{"compound": "Bi4GeTe6S", "space_group": "P-3m1, #164", "system": "hole carriers", "method": "r²SCAN + SOC", "remark": "The undoped crystal's own electrons and holes change the coefficient by 10 μV/K or more up to 10¹⁹ per cm³ at 300 K, up to 10²⁰ at 600 K and up to 10²⁰ at 900 K, and the second set's often at heavier doping and lower temperature too. Those values, of which some even have their sign reversed, hang on the gap, and on giving electrons and holes the same relaxation time. r2SCAN can close a real gap. HSE06 gives these bands a gap of 0.06 eV", "Seebeck coefficient at 900 K (doping 1e+20 per cm³) [μV/K]": 103, "Seebeck coefficient at 900 K (doping 1e+21 per cm³) [μV/K]": 85}
{"compound": "Ta4SiSe8", "space_group": "F-43m", "method": "r²SCAN", "electrons per atom (filled shells, Ta 5d)": 4.0, "band centre from the Fermi level (filled shells, Ta 5d) [eV]": -3.18, "electrons per atom (filled shells, Si 3p)": 2.2, "electrons per atom (filled shells, Se 4p)": 4.4, "band centre from the Fermi level (filled shells, Se 4p) [eV]": -4.24}
{"compound": "Ba2CaPt4Sn3", "space_group": "P-4m2", "method": "r²SCAN", "interband ε2 (3 eV)": 9.9, "interband ε2 (5 eV)": 5.6}
{"compound": "Ti2Pd8Au", "space_group": "C2/m", "method": "r²SCAN", "states at the Fermi level per eV per atom of its element (Ti 3d)": 1.13, "states at the Fermi level per eV per atom of its element (Pd 4d)": 0.29, "states at the Fermi level per eV per atom of its element (Au 5d)": 0.17}
{"compound": "BaDyFe4O7", "space_group": "P1, #1", "method": "r²SCAN+U and HSE06", "remark": "signs depend on the cell's orientation", "piezoelectric stress coefficient (e31) [C/m²]": 0.31, "piezoelectric stress coefficient (e32) [C/m²]": -0.76, "piezoelectric stress coefficient (e33) [C/m²]": -0.16, "piezoelectric stress coefficient (e34) [C/m²]": 0.09, "piezoelectric stress coefficient (e35) [C/m²]": 0.10, "piezoelectric stress coefficient (e36) [C/m²]": -0.25}
{"compound": "MgZr5In4", "space_group": "P4/mmm, #123", "method": "r²SCAN", "spin polarisation at Fermi level [%]": -4}
{"compound": "CdRhTeO6", "space_group": "P-31c", "method": "r²SCAN", "mean spins with what they induce (Rh) [μB]": 1}
{"compound": "C17H11Br2NO2", "space_group": "P-1, #2", "method": "r²SCAN+rVV10", "mean Bader basin volume (C) [Å³]": 10.0, "mean Bader basin volume (H) [Å³]": 6.1, "mean Bader basin volume (O) [Å³]": 17.8, "mean Bader basin volume (N) [Å³]": 11.5, "mean Bader basin volume (Br) [Å³]": 33.4}